First-principles data

## GaY3Te2 [Immm]
DFT-r2SCAN results
net moment per formula unit: 0.00 μB

## BiGd4SbC4 [P4/mmm]
HISS results
remark: another spin order may be lower
net moment per formula unit: 28.02 μB

## La4Rh3Au [Pmm2]
DFT-r2SCAN results
net moment per formula unit: 0.00 μB

## RuAgCsBr6 [P312]
DFT-r2SCAN results
remark: another spin order may be lower
net moment per formula unit: 2.00 μB

## CrFeCu2O4 [P2/m]
r2SCAN+U results
remark: the magnetic order is undecided
net moment per formula unit: 2.0 μB

## Ti2Ni3Si [P63/mmc]
DFT-r2SCAN results
net moment per formula unit: 1.63 μB

## TaFeSr2O6 [P4/mmm]
WC results
remark: other calculations of this phase find no net moment
net moment per formula unit: 3.82 μB

## Li3V2H2P4O16 [P1]
r2SCAN+U results
remark: the magnetic order is undecided
net moment per formula unit: 3.00 μB